We ran SevenNet-0 (machine-learned potential) on In3Al2P2Sb3 (R3m, #160) (-1.5% (0001) biaxial strain) and found that its cell volume per atom is 29 Å^3/atom.